Calculated properties

crystal	symmetry	functional	result
Ca2BN	#12	r2SCAN+rVV10	46 component of the elastic stiffness tensor in Voigt notation 2.1 GPa
SrGeS2	#6	r2SCAN	11 component of the elastic stiffness tensor in Voigt notation 77.1 GPa; 12 component of the elastic stiffness tensor in Voigt notation 38.3 GPa; 13 component of the elastic stiffness tensor in Voigt notation 25.3 GPa; 22 component of the elastic stiffness tensor in Voigt notation 80.5 GPa; 23 component of the elastic stiffness tensor in Voigt notation 26.9 GPa; 33 component of the elastic stiffness tensor in Voigt notation 96.0 GPa
VOF3	#14	r2SCAN+rVV10	46 component of the elastic stiffness tensor in Voigt notation -0.7 GPa
monoclinic Li2ZrF6	#14	r2SCAN	44 component of the elastic stiffness tensor in Voigt notation 23.6 GPa; 55 component of the elastic stiffness tensor in Voigt notation 32.1 GPa; 66 component of the elastic stiffness tensor in Voigt notation 25.3 GPa; 15 component of the elastic stiffness tensor in Voigt notation -6.9 GPa; 25 component of the elastic stiffness tensor in Voigt notation 2.1 GPa; 35 component of the elastic stiffness tensor in Voigt notation 2.0 GPa
intermetallic YbCuBi	#186	r2SCAN	11 component of the elastic stiffness tensor in Voigt notation 111 GPa; 12 component of the elastic stiffness tensor in Voigt notation 51.2 GPa; 13 component of the elastic stiffness tensor in Voigt notation 39.5 GPa; 33 component of the elastic stiffness tensor in Voigt notation 67.3 GPa; 44 component of the elastic stiffness tensor in Voigt notation 45.3 GPa
AgCr2O6	P-1	r2SCAN+U	44 component of the elastic stiffness tensor in Voigt notation 7.5 GPa; 55 component of the elastic stiffness tensor in Voigt notation 12.8 GPa; 66 component of the elastic stiffness tensor in Voigt notation 11.2 GPa; 14 component of the elastic stiffness tensor in Voigt notation -0.2 GPa; 15 component of the elastic stiffness tensor in Voigt notation -3.1 GPa; 16 component of the elastic stiffness tensor in Voigt notation -2.0 GPa
intermetallic ScPtAl	#62	r2SCAN	11 component of the elastic stiffness tensor in Voigt notation 172 GPa; 12 component of the elastic stiffness tensor in Voigt notation 97.5 GPa; 13 component of the elastic stiffness tensor in Voigt notation 102 GPa; 22 component of the elastic stiffness tensor in Voigt notation 227 GPa; 23 component of the elastic stiffness tensor in Voigt notation 112 GPa; 33 component of the elastic stiffness tensor in Voigt notation 211 GPa
Y5BiP6	C2/m	r2SCAN	46 component of the elastic stiffness tensor in Voigt notation 19.5 GPa